DFT results

Calculations on BaTaTeO6 [P-31c] with r²SCAN yield a real dielectric function ε_1(633 nm) of 4.6 and an imaginary part of the relative permittivity at 633 nm of 0.04.
With r²SCAN, we obtain for FeLaP [P4/nmm, no. 129] (remark: The state that began with all its spins parallel has moments of quite other sizes, and lies 63 meV per spin above this order in r2SCAN+rVV10, which is far less than in the model. So its spins don't follow the model, and none of these values can be relied on) a magnetic transition temperature from mean-field theory (MFT) of 518 K, a Θ_CW of -1010 K, a magnon bandwidth of 270 meV and a largest spin-wave velocity of 96 km/s.
Calculations on Al6Be2O11 [P21, no. 4] with r²SCAN yield a computed band gap volume deformation potential of -10.06 eV, a dE_g/dP of 43.1 meV per GPa and a computed dE_g^dir/d ln V of -10.06 eV.
Calculations on AlInP2 [P-4m2, no. 115] with derived from HSE06, and from the study of doping limits (r2SCAN, against HSE06's band edges) yield an energy span from the hole-doping limit to the electron-doping limit of 2.69 eV.
With r²SCAN, we obtain for CaAuAgO2 [C2/c, no. 15] a crystallographic density D_x of 7.310 g/cc, a mean NN distance of 2.097 angstrom, a unit-cell parameter a of 8.621 angstrom, a lattice parameter b of 8.377 angstrom, a unit-cell parameter c of 6.323 angstrom and an angle between the a and c axes of the conventional cell of 131.4 deg.
With r²SCAN, we obtain for Ag9Cu [Pmmm, no. 47] an average Bader volume of Cu of 13.6 Å3 and an average Bader volume of Ag of 17.1 Å3.
Calculations on ZnCuV [I4mm, no. 107] with r²SCAN yield a real dielectric function ε_1(633 nm) of 4.4 and an imaginary part of the relative permittivity at 633 nm of 22.
With r²SCAN, we obtain for a neutral vacancy on the C sublattice (site 3 of 3) in TiHf5C6 [P-3m1, no. 164] (supercell of 36 atoms) a D(E) averaged from about 0.4 eV below to about 0.4 eV above E_F of 0.121 states/eV per atom.
With MACE-MPA-0 (machine-learned potential), we obtain for NiPt2PdSi2 [P3m1, no. 156] a Voigt–Reuss–Hill shear modulus of 52.21 GPa, a VRH Young's modulus of 141.5 GPa, a single-crystal elastic constant C11 of 248.5 GPa, a single-crystal elastic constant C12 of 151.2 GPa, a single-crystal elastic constant C13 of 129.5 GPa and a single-crystal elastic constant C33 of 180.1 GPa.
With the Bethe-Salpeter equation (on r2SCAN's bands), we obtain for C4H4BBr [P21212, no. 18] a S_1 exciton binding energy (BSE) of 2.075 eV, a first bright exciton energy above S_1 of 1089 meV, an energy difference ΔE between the first non-dark singlet state and the lowest singlet state of 0.000 meV, a total oscillator strength per unit volume of the lowest-energy bright exciton of 0.28 per nm³, a lowest bright exciton oscillator strength for optimally polarised light of 0.9 per nm³ and a singlet–triplet energy gap ΔE_ST of 1096.5 meV.
With MACE-MPA-0 (machine-learned potential), we obtain for Ni2Al3In [Pn-3m] an isotropic aggregate V_S of 2.819 km/s and a Debye temperature from elastic constants of 368.7 K.
With GGA-PBEsol, we obtain for SnCr3 [Pm-3n, no. 223] a computed bandgap of 0.00 eV.
Calculations on CaMo2Ge2C [P4/mmm] with r²SCAN yield a number of electrons in occupied 4d states per Mo atom of 5.3, a centre of gravity of the occupied Mo 4d states with respect to the Fermi energy of -2.99 eV, a number of electrons in occupied 4s states per Ge atom of 1.4, a centre of gravity of the occupied Ge 4s states with respect to the Fermi energy of -9.39 eV, a number of electrons in occupied 4p states per Ge atom of 3.0 and a centre of gravity of the occupied Ge 4p states with respect to the Fermi energy of -3.37 eV.
With r²SCAN, we obtain for Pt2Y3La2 [C2/m, no. 12] a volume scaling exponent of the magnetic moment of 1.65 and a K of 48.6 GPa.
With r²SCAN, we obtain for Na2Mg5P4O16 [P-1, no. 2] a hole effective mass at 3° from the b axis of 2.8 m₀ and a valence-band hole effective mass at an angle of 5° to the reciprocal axis a* of 29 m₀.
Calculations on TaUBaO6 [P-31c, no. 163] with r2SCAN+U shifted to the HSE06 gap yield a lowest photon energy with direct absorption coefficient α_dir ≥ 1 μm⁻¹ of 5.14 eV, a computed absorption onset energy minus bandgap of 1.57 eV, a lowest photon energy with direct absorption coefficient α_dir ≥ 10 μm⁻¹ of 5.52 eV, a linear absorption coefficient (direct transitions, 589 nm) of 0.00 per μm and a theoretical maximum power conversion efficiency of a 0.5 μm thick solar cell from direct absorption of 0.1 %.